Simulation summary

With r²SCAN+rVV10, we obtain for HfPbSe3Te [P3m1] a cell volume of 167.9 Å³ and a number of formula units Z of 1. With PET-OMat-S (machine-learned potential), we obtain for c-Si a cell volume (8 atoms) of 163.4 Å³ and a volume per atom of 20.42 Å³. With r²SCAN, we obtain for ZrSn5N8 [R-3m, #166] a cell volume (hexagonal axes) of 560.4 Å³ and a number of formula units Z of 3. With rev-vdW-DF2, we obtain for GaSBr [Pmmn, #59] a cell volume (Z = 2) of 138.4 Å³ and a volume per atom of 23.06 Å³. With r²SCAN, we obtain for NbRu3 [P63/mmc] a cell volume (Z = 2) of 116.2 Å³. Calculations on ilmenite NaNbO3 with GGA-PBE yield a cell volume (hexagonal axes, 30 atoms) of 404.5 Å³ and a volume per atom of 13.48 Å³. Calculations on Na4Ce3ThS8 [R-3m, #166] with r²SCAN yield a cell volume (hexagonal axes) of 1185 Å³ and a number of atoms in the cell of 48. Calculations on TiNb4Ru5 [P4/mmm, #123] with r²SCAN yield a cell volume of 155.0 Å³ and a number of formula units Z of 1. With rev-vdW-DF2, we obtain for Mo2ReS3Se3 [Cm] a cell volume (Z = 2) of 342.8 Å³. Calculations on Ba3Fe2PbO9 [P-3m1, #164] with r²SCAN yield a cell volume (Z = 1) of 199.9 Å³. Calculations on Sc4Ir2Zn [R-3m, #166] with GGA-PBEsol yield a cell volume (hexagonal axes, Z = 3) of 388.7 Å³. Calculations on A-type Sc2O3 with GGA-PBEsol yield a cell volume of 54.03 Å³ and a number of atoms in the cell of 5. Calculations on CsDyCdTe3 [Cmcm] with r²SCAN+rVV10 yield a cell volume of 882.7 Å³ and a number of formula units Z of 4. With GGA-PBEsol, we obtain for BaAuIn2Ge [I4mm] a cell volume of 251.4 Å³ and a number of formula units Z of 2. Calculations on Cu3AsSe4 [I-42m, #121] with r²SCAN yield a cell volume of 342.6 Å³, a number of atoms in the cell of 16 and a volume per atom of 21.41 Å³. Calculations on Ti3VC2N2 [P4mm, #99] with r²SCAN yield a cell volume (8 atoms) of 76.11 Å³ and a volume per atom of 9.514 Å³.